According to vdW-DF-cx, WHfSi2 [Imm2] (remark: doubtful: it includes the strain energy of another functional's geometry) has a ΔHf of -0.24 eV/atom.
According to TASK, C54 titanium digermanide (-1.5% uniaxial strain along [001]) has a density of states N(E) averaged over approximately EF ± 0.2 eV of 0.294 states/eV per atom.
According to MGGAC, Hf2CSe MAX phase (+2.4% biaxial strain in the (0001) plane, other dimensions held) has a density of states N(E) averaged over approximately EF ± 0.2 eV of 0.176 states/eV per atom.
According to HSE06, interstitial O in MgSb2O4 [P42/mbc] has a charge-state transition level (2+/0) referenced to the VBM of 0.95 eV, a charge-state transition level (2+/0) under the CBM of 2.47 eV, a charge-state transition level (0/2−) referenced to the VBM of 2.27 eV and a charge-state transition level (0/2−) under the CBM of 1.15 eV.
At the r²SCAN+U level, MgCm2VO6 [C2/m] shows a closest V–O contact distance of 1.88 Å, a closest Mg–O contact distance of 2.02 Å and a dNN(Cm–O) of 2.35 Å.
According to r2SCAN, Li4Be3(PO4)3Cl [P-43n] has a largest electro-optic tensor element rij of 0.38 pm/V, a largest EO figure of merit n³r of 1.43 pm/V, a highest n³r normalized by the relative permittivity in the field direction of 0.29 pm/V and a RI of 1.553.
At the r2SCAN level, Hf3Ni12Sn [P4/mmm] shows a Drude plasma energy ħΩ_p of 2.11 eV, an rms electron group velocity at EF of 4.62 ×10⁵ m/s, a ρλ of 53.7 ×10⁻¹⁶ Ω m², a plasma frequency along the direction where it is lowest of 1.47 eV, a maximum Drude plasma frequency of 2.37 eV and a ρλ product along the best axis of 40.8 ×10⁻¹⁶ Ω m².
At the r²SCAN+D3(BJ)-ATM level, La5Ga [Cmmm] shows a ΔHf of -0.18 eV/atom.
According to r²SCAN+rVV10, C28H46Ni [P-1] has a net magnetization of 0.03 μB/atom.
At the HSE06 level, Ag6ClF5 [C2/m] shows a calculated band gap of 1.35 eV.
According to r²SCAN + spin-orbit coupling, CaFe2O4 [Pnma] has a MAE/V of 0.50 MJ/m³ and a magnetic anisotropy energy (MAE) of 0.12 meV per magnetic atom.
At the r²SCAN shifted to the HSE06 gap level, Na2Sc2NpS6 [C2/m] shows a lowest photon energy with direct absorption coefficient α_dir ≥ 1 μm⁻¹ of 3.14 eV, a calculated absorption onset energy minus bandgap of 0.23 eV, a lowest photon energy with direct absorption coefficient α_dir ≥ 10 μm⁻¹ of 3.74 eV, an α at 589 nm (direct transitions only) of 0.00 per μm and an ideal solar cell efficiency for a 0.5 μm thick absorber with direct absorption only of 3.0 %.
According to HSE06, LaCoPdSb2 [P4/nmm] has a calculated band gap with SOC of 0.00 eV.
According to r²SCAN+U+rVV10, Fe(CF3SO3)2·6H2O [P-1] has a mean atomic volume of 10.2 Å^3/atom.
At the r²SCAN+rVV10 and r²SCAN level, rock-salt calcium telluride shows a position of the strongest infrared absorption band of 163 1/cm, an integrated intensity of the strongest infrared absorption band of 533 km/mol, a sum of IR intensities of 533 km/mol and a largest ωLO among the polar modes of 224 1/cm.
According to r2SCAN, La3Rh3Te4 [I-43d] has a ħω_p (intraband, unscreened) of 1.16 eV, a lowest plasmon energy of 0.95 eV, a width of the transparency window above the plasmon of 0.00 eV, a fraction of incident sunlight absorbed by an opaque specimen of 63 %, a daylight transmittance of a 10 nm film of 37 % and an interband ε2 averaged over 800–2500 nm of 7.9.
According to r²SCAN + spin-orbit coupling, negative charge carriers (e⁻) in Ca2Zr3O8 [C2/m] has a thermopower at room temperature for a doping level of 1e+18 cm⁻³ of -529 μV K⁻¹, a thermopower at room temperature for a doping level of 1e+19 cm⁻³ of -333 μV K⁻¹, a thermopower at room temperature for a doping level of 1e+20 cm⁻³ of -154 μV K⁻¹ and a thermopower at room temperature for a doping level of 1e+21 cm⁻³ of -48 μV K⁻¹.
According to r²SCAN+rVV10 with HSE06 band edges, the GdScO3(100) (Pnma)/KMgF3(110) (Pm-3m) heterointerface (remark: 4f levels left out) has a barrier height for holes going from GdScO3 to KMgF3 of 3.30 eV and a barrier height for electrons going from KMgF3 to GdScO3 of -0.215 eV.
According to r2SCAN, bismuth(III) arsenate [I4_1/amd] has a closest As–O contact distance of 1.69 Å and a closest Bi–O contact distance of 2.40 Å.
According to r2SCAN, ScMg2Ag [F-43m] has an average atomic basin volume of scandium from Bader analysis of 14.3 Å^3, an average atomic basin volume of magnesium from Bader analysis of 11.5 Å^3 and an average atomic basin volume of silver from Bader analysis of 42.9 Å^3.
At the r²SCAN with HSE06 band edges level, N-site C (C_N) in Ba4B2ON4 [Cmce] shows a charge-state transition level (0/1−) referenced to the VBM of 1.70 eV and a charge-state transition level (0/1−) under the CBM of 2.30 eV.
According to r2SCAN, BaPdO2 [Cmcm] has a 5p-projected electron count per Ba site in the occupied bands of 5.9, a centroid of the occupied Ba 5p PDOS (E_VBM = 0) of -11.83 eV, a 4d-projected electron count per Pd site in the occupied bands of 8.6, a centroid of the occupied Pd 4d PDOS (E_VBM = 0) of -2.33 eV, a 2p-projected electron count per O site in the occupied bands of 5.1 and a centroid of the occupied O 2p PDOS (E_VBM = 0) of -3.15 eV.
At the r2SCAN level, C40 TaSi2 [P6422] shows an rms electron speed at EF of 0.50 ×10⁶ m/s, a ħω_ln of 24 meV, a ħω̄_2 of 29 meV, a λ⟨ω²⟩ of 320 meV², a phonon energy ħω where cumulative λ(ω) reaches λ/2 of 20 meV and a high-energy cut-off of the phonon spectrum of 52 meV.
At the r²SCAN+rVV10 level, Ca2FeCoB2 [P-4m2] shows an EFG tensor eigenvalue Vzz for Ca of -2.69 ×10²¹ V/m², a (Vxx − Vyy)/Vzz at the Ca site of 0.34, an abs(CQ) for Ca of 2.66 MHz, a frequency of the uppermost Ca NQR line of 0.563 MHz, an EFG tensor eigenvalue Vzz for Fe of 6.44 ×10²¹ V/m² and a (Vxx − Vyy)/Vzz at the Fe site of 0.00.
According to r²SCAN+rVV10, AuSbO4 [Cmmm] has a bulk modulus (K) of 61.5 GPa.
According to r²SCAN+rVV10, barium orthoarsenate [R-3m] has a rigidity modulus of 40 GPa and a Young's modulus of 103 GPa.
At the HSE06 level, the Ga 2p3/2 core level of digallium pentatelluride [I4/m] shows an EB referred to the valence-band maximum (VBM) of 1113.75 eV.
At the r2SCAN level, the (101) surface of SrMg2InGe [I4mm] (ending in Mg over In and, on the other side, ending in Sr over Mg) shows a γ_avg of 0.84 J m⁻² and an average isotropic surface stress (positive = tensile) of 0.3 N/m.
At the r2SCAN level, CoIn2 [P4/mmm] shows a R(450 nm) of 44 %, a R(550 nm) of 51 %, a R(633 nm) of 55 % and a R(650 nm) of 55 %.
According to r²SCAN+rVV10 shifted to the HSE06 gap, KZnNpS3 [Cmcm] has a na(589 nm) of 2.82, a real part of the refractive index for E ∥ b at 589 nm of 2.23 and an index of refraction along c at a wavelength of 589 nm of 2.48.
According to r2SCAN, Ca2MgUS6 [P21/c] has an average atomic basin volume of calcium from Bader analysis of 13.7 Å^3, an average atomic basin volume of magnesium from Bader analysis of 5.7 Å^3, an average atomic basin volume of uranium from Bader analysis of 17.1 Å^3 and an average atomic basin volume of sulfur from Bader analysis of 29.2 Å^3.
At the r2SCAN level, the (111) facet of CsCl-type strontium sulphide (terminated by a half-occupied layer of S, with Sr beneath) shows an E_surf of 0.57 J m⁻².